Computed values

Cd1 Hg1 Se1 Te1 [R3m] / r2SCAN+rVV10 / total magnetic moment 0.00 μB/formula unit
Co1 Ni4 Pd8 Pt3 [R3m] / DFT (PBEsol) (remark: doubtful; another spin order may be lower) / total spin moment 6.46 μB per formula unit
Sb2 Ti1 [I4/mcm] / DFT (PBE) / magnetic moment 0.00 μB per formula unit
C2 Ge1 N2 Ti5 [R-3m] / r2SCAN meta-GGA / net moment 0.00 μB/formula unit
PdPtI4 [R32] / HSE06+D3 / net moment 0.00 μB/formula unit
Cu1 Mn2 [Immm] / r2SCAN meta-GGA / magnetic moment per formula unit 0.00 μB
C1 Li2 N2 [I4/mmm] / r2SCAN+rVV10 / magnetic moment 0.00 μB per formula unit
Cl2 Ge2 O3 [R-3] / r2SCAN+rVV10 / total magnetic moment 0.00 μB/formula unit
Cd3In4Al [I4/mmm] / r2SCAN+rVV10 / magnetic moment per formula unit 0.00 μB
Co2 Cu5 [Immm] / HISS (remark: another spin order may be lower) / total magnetic moment per formula unit 3.83 μB
Pt2 Si3 [Pnma] / r2SCAN meta-GGA / total spin moment per formula unit 0.00 μB
Al1 Ga1 Si6 Y4 [P-6m2] / r2SCAN meta-GGA / net magnetic moment 0.00 μB per formula unit